First-principles data

HfW2O8 (P213) | DFT-r2SCAN | r2SCAN gap without the coupling 4.40 eV
SnBaO₂ (P2₁/c, #14), electrons in the conduction band | r2SCAN+SOC | Seebeck coefficient at 300 K (doping 1e+18 per cm³) -466 μV/K | Seebeck coefficient at 300 K (doping 1e+19 per cm³) -272 μV/K | Seebeck coefficient at 300 K (doping 1e+20 per cm³) -112 μV/K | Seebeck coefficient at 300 K (doping 1e+21 per cm³) -31 μV/K
SnAu₃Ba₂Sb₄ (P4̄m2, #115) | r2SCAN+rVV10 | resistivity times mean free path along worst axis 177 ×10⁻¹⁶ Ω m²
P6/mmm YSi2(11-20) on P63/mmc MoTe2(0001) | r2SCAN+rVV10 | shortest distance across 3.25 Å | interface dipole -0.319 eV
Ca4Nb2O9 (P21/c), O vacancy, site 4e at 0.48 0.21 0.22 | DFT-HSE06 (remark: further charges may be stable) | transition level above valence band (+2/+1) 3.93 eV | transition level below conduction band (+2/+1) 1.02 eV | transition level above valence band (+1/0) 4.35 eV | transition level below conduction band (+1/0) 0.60 eV
TiZnGa, (11-20) film, about 8 Å thick, with Pb for the outermost Ga | DFT-PBEsol | mean distance to the nearest neighbour 2.586 Å | height between the outermost atoms 7.324 Å | distance from a replaced site to the nearest atom of the rest of the film 2.678 Å
C₆H₁₄N₂ (P2₁/c, #14) | rVV10 | hole mass (harmonic mean over directions) 2.246 m_e
VHfCuO₅ (P2₁/c, #14) | DFT-r2SCAN | density 5.90 g/cm³ | energy above competing phases 85 meV/atom | cohesive energy 6.19 eV/atom
Fe3In (P63/mmc), spins up-up-down | rev-vdW-DF2 | density of states within about 0.2 eV of the Fermi level 1.514 states/eV per atom | spin polarisation near the Fermi level 14.97 % | largest spin moment on one atom 2.303 μB | energy relative to the parallel start 257.6 meV per Fe atom
HfZn₂O₄ (C2/m, #12), at 300 K | DFT-r2SCAN | median free path (heat carriers) 74 nm | median speed (heat carriers) 2.7 km/s | median lifetime (heat carriers) 25 ps
MnS(100) on top of Ca₂Si(001) | r2SCAN+rVV10 with HSE06 band edges | valence offset (film less substrate) -1.68 eV | conduction offset (film less substrate) 0.47 eV
NaBN₂H₆ (P2₁/c, #14) | DFT-HSE06 | theoretical band gap 5.84 eV
IrBa₂O₄ (C2/c, #15) | DFT-r2SCAN (remark: the magnetic order is undecided) | magnetic moment 0.05 μB/atom
Hf₅C₄O (Immm, #71) | HISS | density of states within about 0.2 eV of the Fermi level 0.133 states/eV per atom
Ta₂BaKO₆ (Fm3̄m, #225) | DFT-HSE06 | Poisson's ratio (Hill average) 0.258 | longitudinal speed of sound in a polycrystal 6.738 km/s | transverse speed of sound in a polycrystal 3.848 km/s | elastic Debye temperature 539.5 K
Zn₂PdMg₃ (Cmmm, #65) | DFT-r2SCAN | plasma frequency 7.15 eV | rms Fermi velocity 10.7 ×10⁵ m/s | resistivity times mean free path 10.7 ×10⁻¹⁶ Ω m² | lowest plasma frequency 6.60 eV | highest plasma frequency 7.54 eV | resistivity times mean free path along best axis 9.83 ×10⁻¹⁶ Ω m²
monolayer ZrNCl stacked on monolayer SnSe | r2SCAN+rVV10 (remark: unreliable, as it has next to no gap) | binding energy 14.6 meV/Å² | spacing 3.41 Å | interface dipole 0.246 eV
OsRb₂O₃ (P6₃/m, #176) | r2SCAN+rVV10 | energy above hull 64 meV/atom | cohesive energy 4.56 eV/atom | density 4.82 g/cm³ | formation energy with spin-orbit coupling -1.414 eV/atom
inverse perovskite InTi₃N | DFT-r2SCAN | states at the Fermi level per eV per atom of its element (Ti 3d) 0.65 | states at the Fermi level per eV per atom of its element (In 5s) 0.002 | states at the Fermi level per eV per atom of its element (In 5p) 0.044 | states at the Fermi level per eV per atom of its element (N 2p) 0.038
V₂OF₅ (P1, #1) | r2SCAN+U shifted to the HSE06 gap | refractive index at long wavelengths 1.84 | electronic permittivity 3.38 | refractive index at 589 nm 1.96 | birefringence at long wavelengths 0.522 | birefringence at 589 nm 0.697 | Abbe number 6.9
glassy GeSbSe (atomic ratio Ge:Sb:Se = 22:31:47) | r2SCAN with HSE06's shift (remark: a learned potential made the glass; this method failed a lab check: Tauc gap, between like materials) | theoretical Tauc gap 0.828 eV
PdF₂ (P3₁21, #152) | DFT-r2SCAN | magnetic moment 0.00 μB/atom
Na2FeAlMo2O10 (P-1) | r2SCAN+U | largest atomic moment 2.61 μB | magnetisation 0.00 T | lead of parallel spins over the best other order -2 meV per magnetic atom
stannite CdCu₂GeTe₄ | MACE-MPA-0+D3(BJ) (machine-learned potential) | volume 28.4 Å³/atom